Computed values

r2SCAN meta-GGA gives AlGa2Sc6 [P-62m, hexagonal] a scandium 3d occupation number per atom of 1.8, a scandium 3d band centre (filled states only, Fermi level at zero) of -1.23 eV, a gallium 4s occupation number per atom of 1.3, a gallium 4s band centre (filled states only, Fermi level at zero) of -6.30 eV, a gallium 4p occupation number per atom of 2.7 and a gallium 4p band centre (filled states only, Fermi level at zero) of -1.84 eV.
r²SCAN+rVV10 gives CBr3F [Pnma] a carbon 2p occupation number per atom of 1.8, a band center ε_2p − E_VBM of occupied C states of -5.97 eV, a bromine 4p occupation number per atom of 5.0, a band center ε_4p − E_VBM of occupied Br states of -1.54 eV, a fluorine 2p occupation number per atom of 5.2 and a band center ε_2p − E_VBM of occupied F states of -6.01 eV.